DFT results

Compound & Space group & Functional & Result \\
\hline
La₄AuAsSe₂ & P2/m & r2SCAN+rVV10 & main component Vzz of the EFG tensor at As 1.10 ×10²¹ V/m²; EFG asymmetry parameter η at the As site 0.88; size of the As NMR quadrupolar coupling CQ 8.30 MHz; max. NQR freq. (As) 4.66 MHz \\
TaNb₄Sb₄ & I4/m & DFT-r2SCAN & main component Vzz of the EFG tensor at Ta -12.7 ×10²¹ V/m²; EFG asymmetry parameter η at the Ta site 0.00; size of the Ta NMR quadrupolar coupling CQ 976 MHz; max. NQR freq. (Ta) 209 MHz; main component Vzz of the EFG tensor at Nb -4.38 ×10²¹ V/m²; EFG asymmetry parameter η at the Nb site 0.02 \\
CaScAg₄ & Cmmm & DFT-r2SCAN & main component Vzz of the EFG tensor at Ca 1.03 ×10²¹ V/m²; EFG asymmetry parameter η at the Ca site 0.00; size of the Ca NMR quadrupolar coupling CQ 1.02 MHz; max. NQR freq. (Ca) 0.219 MHz; main component Vzz of the EFG tensor at Sc -0.14 ×10²¹ V/m²; EFG asymmetry parameter η at the Sc site 0.79 \\
InGa₃Sn₂ & Cmcm & DFT-r2SCAN & main component Vzz of the EFG tensor at In 4.61 ×10²¹ V/m²; EFG asymmetry parameter η at the In site 0.18; size of the In NMR quadrupolar coupling CQ 86.1 MHz; max. NQR freq. (In) 14.3 MHz; main component Vzz of the EFG tensor at Sn 3.25 ×10²¹ V/m²; EFG asymmetry parameter η at the Sn site 0.32 \\
MgHfIr₂ & P4/mmm & DFT-r2SCAN & main component Vzz of the EFG tensor at Mg 0.09 ×10²¹ V/m²; EFG asymmetry parameter η at the Mg site 0.00; size of the Mg NMR quadrupolar coupling CQ 0.410 MHz; max. NQR freq. (Mg) 0.123 MHz; EFG asymmetry parameter η at the Hf site 0.00 \\
LaMg₉Al₂ & I4₁/amd & DFT-r2SCAN & main component Vzz of the EFG tensor at La -1.02 ×10²¹ V/m²; EFG asymmetry parameter η at the La site 0.00; size of the La NMR quadrupolar coupling CQ 5.10 MHz; max. NQR freq. (La) 1.09 MHz; main component Vzz of the EFG tensor at Al 1.13 ×10²¹ V/m²; EFG asymmetry parameter η at the Al site 0.85 \\
Ni4RhPt4 & I4/mmm & DFT-r2SCAN & main component Vzz of the EFG tensor at Ni 1.18 ×10²¹ V/m²; size of the Ni NMR quadrupolar coupling CQ 4.62 MHz; max. NQR freq. (Ni) 2.58 MHz; main component Vzz of the EFG tensor at Rh 6.65 ×10²¹ V/m²; EFG asymmetry parameter η at the Rh site 0.00 \\
C₁₀H₁₁NOS & P1̄ & r2SCAN+rVV10 & main component Vzz of the EFG tensor at O -13.9 ×10²¹ V/m²; EFG asymmetry parameter η at the O site 0.31; size of the O NMR quadrupolar coupling CQ 8.61 MHz; max. NQR freq. (O) 2.54 MHz; main component Vzz of the EFG tensor at N -8.17 ×10²¹ V/m²; EFG asymmetry parameter η at the N site 0.17 \\